When Zr5Se4 [I4/m] is calculated with LDA (VWN), the density of states within about 0.2 eV of the Fermi level is 0.678 states/eV per atom.

We ran HSE06 hybrid DFT on MgCuAl [P-62m] and found that its density of states within about 0.2 eV of the Fermi level is 0.290 states/eV per atom, its shear modulus (Hill average) is 30.84 GPa, its Young's modulus (Hill average) is 81.34 GPa, its elastic constant C11 is 115.5 GPa, its elastic constant C12 is 68.33 GPa and its elastic constant C13 is 44.51 GPa.

When ordered ScP0.5Sb0.5 [P4/mmm] is calculated with TM, the density of states within about 0.2 eV of the Fermi level is 0.130 states/eV per atom.

When Zr3SeTe5 [P3m1] is calculated with HSE06+D3(BJ), the density of states within about 0.2 eV of the Fermi level is 0.163 states/eV per atom.

We ran SCAN+rVV10 on TiTaCr4 [F-43m] (+2% biaxial strain in the (110) plane, other dimensions held) and found that its density of states within about 0.2 eV of the Fermi level is 0.591 states/eV per atom, its energy relative to the unstrained cell is 17.47 meV/atom and its mean in-plane stress, positive in tension is 9.994 GPa.

We ran DFT (PBEsol) on Au2ZnGeS3Te [Cm] and found that its density of states within about 0.2 eV of the Fermi level is 0.110 states/eV per atom.

We ran optB88-vdW on Ti3Zn2Ga [P4/mmm] and found that its density of states within about 0.2 eV of the Fermi level is 0.997 states/eV per atom.

We ran PBEsol+D3(BJ) on A7 P [R-3m] (+1% uniaxial strain along [1-100]) and found that its density of states within about 0.2 eV of the Fermi level is 0.181 states/eV per atom and its mean Fermi velocity is 6.273 10⁵ m/s.

We ran TM on Zr4RuSi4 [C2/m] (+3.6% shear, axes [010] and [001]) and found that its density of states within about 0.2 eV of the Fermi level is 0.470 states/eV per atom.

We ran r2SCAN+rVV10 on La2NiVO6 [R-3] (remark: doubtful: the run may have ended in a false, metastable or unconverged electronic or spin state) and found that its density of states within about 0.2 eV of the Fermi level is 0.468 states/eV per atom and its spin polarisation near the Fermi level is -100 %.

We ran WC on V4CrFe3 [P4/mmm] and found that its density of states within about 0.2 eV of the Fermi level is 1.089 states/eV per atom, its spin polarisation near the Fermi level is 50.51 % and its largest spin moment on one atom is 0.864 μB.

When a (001) film of Pd2Au5Ag2 (about 8 Å thick (on the ordered crystal's own axes), with Hg for the outermost Au) is calculated with rev-vdW-DF2, the density of states within about 0.2 eV of the Fermi level is 0.309 states/eV per atom.